- TaNb$_2$VC$_4$ [P3m1, No. 156]: BEEF-vdW conventional cell volume 99.45 Å³, number of formula units Z 1
- AcTe$_3$ [Cmcm, No. 63]: r2SCAN+rVV10 conventional cell volume (Z = 4) 549.0 Å³
- BaAl$_2$S$_4$ [Cccm, No. 66]: r2SCAN conventional cell volume (28 atoms) 720.8 Å³
- MgCd$_4$S$_3$Se$_2$ [R3m, No. 160]: HSE06 conventional cell volume (hexagonal axes) 788.3 Å³, number of formula units Z 3
- LaAu$_3$InAl [P2/m, No. 10]: PET-OMat-S (machine-learned potential) conventional cell volume 129.2 Å³, number of formula units Z 1, volume per atom 21.53 Å³
- LiNbO3-type MgTiO$_3$: MACE-MPA-0 (machine-learned potential) conventional cell volume (hexagonal axes) 317.9 Å³, number of atoms in the cell 30, volume per atom 10.60 Å³
- L12 MnNi3 [Pm-3m]: PET-OMat-S (machine-learned potential) conventional cell volume 44.99 Å³, number of formula units Z 1, volume per atom 11.25 Å³
- L12 TiIr$_3$: HISS conventional cell volume (4 atoms) 55.83 Å³
- half-Heusler LuNiSb [F$\bar{4}$3m, No. 216]: PBEsol conventional cell volume (Z = 4) 236.5 Å³
- SrSn$_2$As$_2$ [R$\bar{3}$m, No. 166]: r2SCAN conventional cell volume (hexagonal axes, Z = 3) 420.9 Å³
- ZrNI [R-3m]: r2SCAN+rVV10 conventional cell volume (hexagonal axes) 379.4 Å³, number of formula units Z 6, volume per atom 21.08 Å³
- Rb$_3$(OH)$_3$·2H$_2$O [Imm2, No. 44]: r2SCAN+rVV10 conventional cell volume 405.9 Å³, number of atoms in the cell 30
- InMnP [P4/nmm, No. 129]: SOGGA conventional cell volume 90.64 Å³, number of formula units Z 2
- CrIr$_3$ [Cmcm, No. 63]: PBEsol conventional cell volume 213.3 Å³, number of atoms in the cell 16
- FePd$_2$H$_2$ [I4/mmm, No. 139]: r2SCAN conventional cell volume 99.80 Å³, number of formula units Z 2, volume per atom 9.980 Å³
- chalcopyrite CdGeP$_2$ [I$\bar{4}$2d, No. 122]: HSE06 conventional cell volume (16 atoms) 359.8 Å³, volume per atom 22.49 Å³